Compound; Symmetry; Theory; Remark; Magnetic moment [μB per formula unit]
Pt₂CoNi; C2/m; MS0; another spin order may be lower; 3.28